First-principles data

At the DFT (r2SCAN) level, In<sub>2</sub>NiCa(010) (space group Cmcm, orthorhombic) (remark: on (010), with the saddle 0.37 eV below the gas) shows an activation barrier E<sub>a</sub> for dissociative adsorption of H<sub>2</sub>O(g) calculated with the r2SCAN functional of 0.00 eV.